Calculated properties

rhombohedral ordered Si0.5Ge0.2Sn0.3 [#160] by PET-OMAD-S (machine-learned potential) → unit cell volume (hexagonal axes) 731.8 Å³, number of atoms in the cell 30
HfSi [P63/mmc] by DFT (r2SCAN) → cell volume 95.03 Å³, number of atoms in the cell 4
Li2CdPb [Fm-3m] by DFT-PBE → unit cell volume 322.2 Å³, number of atoms in the cell 16, volume per atom 20.14 Å³
Tl3Lu2CuCd3Zn3Mn2S13 [Cm] by DFT (r2SCAN) → unit cell volume 1234 Å³, number of formula units Z 2, volume per atom 22.85 Å³
beta′-ZnAg [#221] by DFT-PBEsol → cell volume 30.27 Å³, number of formula units Z 1
trigonal In3Ga2AlSb6 [#156] by DFT (LDA) → unit-cell volume 370.2 Å³, number of formula units Z 1, volume per atom 30.85 Å³
monoclinic CsBiGeS4 [#14] by DFT (r2SCAN) → unit cell volume (28 atoms) 832.4 Å³
orthorhombic Ga4As3Bi [#25] by DFT (r2SCAN) → cell volume (8 atoms) 198.7 Å³